{"compound": "strontium zincate", "space_group": "Pnma", "system": "partner: Pt(111), face: (0 0 1)", "method": "r2SCAN", "work of adhesion to Pt(111) by r2SCAN [J/m²]": 1.25}